formula & symmetry & case & method & result \\
\hline
LiAtO3 & P63, #173 & - & r²SCAN & splitting of the top two valence bands 0.27 eV \\
PtBa2SiO6 & R-3m, #166 & - & r²SCAN & cell volume per atom 12.9 A^3/atom \\
Yb2MgSi2 & P4/mbm & - & r²SCAN & 5d orbital population per Yb atom (occupied states) 2.2; ytterbium 5d band centre (filled states only, Fermi level at zero) -2.65 eV; 4f orbital population per Yb atom (occupied states) 13.6; ytterbium 4f band centre (filled states only, Fermi level at zero) -0.70 eV; 3p orbital population per Si atom (occupied states) 3.1; silicon 3p band centre (filled states only, Fermi level at zero) -2.42 eV \\
MnK2P2O7 & P21/c, #14 & - & r²SCAN+U & EFG Vzz (Mn) 1.01 ×10²¹ V/m²; EFG asymmetry (Mn) 0.18; Mn quadrupolar coupling constant CQ (absolute value) 8.03 MHz; highest pure quadrupole resonance frequency of manganese 2.39 MHz \\
ScCrCl6 & C2 & - & HSE06 & calculated E_gap 4.01 eV \\
TiNb5Sb2 & P-4m2 & 121Sb Mössbauer spectrum & r²SCAN & Sb isomer shift relative to InSb 3.25 mm/s; quadrupolar coupling constant at the Sb nucleus 0.49 mm/s; EFG Vzz (Sb) -1.12 ×10²¹ V/m²; EFG asymmetry (Sb) 0.20 \\
AgNb & P4/nmm, #129 & - & HSE06 & calculated E_gap 0.00 eV \\
V3TaCN & Cm, #8 & - & LDA & calculated E_gap 0.00 eV \\
AgBi2SbS5 & Cmc21 & - & r²SCAN shifted to the HSE06 gap+SOC & refractive index along the a axis at 589 nm 4.43; refractive index at 589 nm for light polarized along b 4.43; RI at 589 nm (along c) 3.81 \\
Rb2KPuF6 & P21/c & - & r²SCAN shifted to the HSE06 gap & index of refraction at 589 nm for light polarized 12° from the c-axis 1.44; refractive index at 589 nm for light polarized along b 1.45; refractive index at 589 nm in a direction 23° from the a axis 1.45 \\
(101)-oriented GaAg2BS4 surface & I-4, #82 & top layer Ag, then S, from the bulk band edges & r²SCAN & surface ionization potential 5.53 eV \\
BeCl2 & Ibam, #72 & constrained to the BeBr2 lattice & LDA (VWN) & calculated direct band gap 6.068 eV \\
NiSr3Ge2O8 & P-3m1, #164 & - & r²SCAN+U shifted to the HSE06 gap & ordinary index no at 589 nm (E ⊥ c) 1.83; RI at 589 nm (along c) 1.89 \\
NiCo8 & I4/mmm, #139 & - & r²SCAN & density 9.04 g/cm³; energy above the lowest-energy combination of other phases 18 meV per atom; cohesive energy Ec 4.71 eV per atom; density of states at the Fermi energy 0.75 per eV per atom \\
CsRb2PaS4 & C2/m & - & HSE06 & calculated E_gap 2.88 eV \\
TiZr2S3Cl3 & P-1, #2 & - & r²SCAN+rVV10 & luminous transmittance in daylight (10 nm film) 78 %; plasmonic quality factor −ε1/ε2 at 633 nm 0.00; R(633 nm) 29 %; absolute reflectance anisotropy between polarizations at 633 nm 26 points \\
Mg3Pd2Y & P6/mmm, #191 & - & MACE-MPA-0 (machine-learned potential) & enthalpy of formation -0.53 eV per atom \\
Ta2MoSi2C5 & P3m1 & neutral Si vacancy (site 2 of 2), 40-atom cell & r²SCAN & average outward displacement of the defect's nearest neighbors 0.166 angstrom; maximum change in position of a host atom 0.178 angstrom \\
Cd3Te2Se & P3m1, #156 & - & r²SCAN+rVV10 & enthalpy of formation -0.57 eV per atom \\
Mn3TeO8 & P2, #3 & neutral v(O) center (site 3 of 4), 24 atoms per supercell & GGA-PBEsol & density of states N(E) averaged over approximately EF ± 0.4 eV 0.359 states/eV per atom; spin polarisation of the electronic states near the Fermi level 2.74 %; cell spin magnetic moment 19.96 μ_B; maximum spin magnetic moment on a single atom 3.046 μ_B \\
CuCaSbSe3 & P21/m, #11 & - & r²SCAN shifted to the HSE06 gap & refractive index extrapolated to infinite wavelength 3.20; optical dielectric constant 10.2; refractive index at 589 nm 3.96; birefringence Δn at long wavelengths 0.079; optical anisotropy Δn (589 nm) 0.323; E_onset (direct absorption, α = 1/μm) 1.86 eV \\
double perovskite TaInSr2O6 & - & - & r²SCAN & mean Sr Bader volume 16.1 Å^3; mean In Bader volume 11.1 Å^3; mean Ta Bader volume 8.8 Å^3; mean O Bader volume 13.7 Å^3 \\
Al2RbKS4 & Pm, #6 & - & GGA-PBEsol & wavenumber of the lowest-lying optical phonon at the Brillouin zone centre (negative if imaginary) 28.73 cm^-1; one-third of the trace of the high-frequency dielectric tensor 3.259; orientationally averaged refractive index in the long-wavelength limit 1.805 \\
Pd3Pt3Mo & P63/m, #176 & - & r²SCAN & cell parameter a 7.348 angstrom; length of lattice vector c 4.504 angstrom; density 15.78 g/cm³; ⟨dNN⟩ 2.736 angstrom; shortest nearest-neighbor distance 2.735 angstrom \\